[PET-OMAD-S (machine-learned potential)] Sr4S3O (space group #221): conventional cell volume = 196.4 Å³, number of atoms in the cell = 8, volume per atom = 24.55 Å³